r²SCAN gives Cu2GeSe4 (I-42m) a band centre from the Fermi level (filled shells, Se 4p) of -2.95 eV.
r2SCAN+rVV10 gives a (21-30) slab of Ta2MnCo3 (P6_3/mmc) a work function of 4.3 eV.
HSE06 predicts that a neutral O interstitial in La6CO5 (C2/m) (36-atom cell, from the pure elements) (remark: doubtful: it includes the strain energy of another functional's geometry) has a formation energy of -4.0 eV.
r²SCAN predicts that MgNi6Al8 (R-3) has a formation energy of -0.6 eV/atom.
SCAN0 gives SrAl2P2 (P63/mmc) an onset of strong absorption (10 per μm) of 3.072 eV, a reflectance at 589 nm of 25.33 %, a refractive index at 589 nm of 3.027, an extinction coefficient at 589 nm of 0.000, a refractive index at 193 nm of 2.049 and an extinction coefficient at 193 nm of 2.850.
r²SCAN gives MgZr3Ir2NiZn2 (Amm2) a calculated band gap of 0.0 eV.
HSE06 predicts that Rb3Dy2HoS6 (C2/m) (remark: 4f levels left out) has a calculated least direct gap of 3.62 eV.
PBE0 predicts that K2HgSiTe4 (I-42m) has a calculated smallest direct gap of 2.350 eV.